Crystal	Functional	Result
CdPSe3/GaS vdW heterojunction	r2SCAN+rVV10 with HSE06 band edges	conduction band step from GaS to CdPSe3 -0.331 eV
MoSeS/Mo0.75W0.25S2 vdW heterojunction	r2SCAN+rVV10 with HSE06 band edges	conduction band step from Mo0.75W0.25S2 to MoSeS -0.257 eV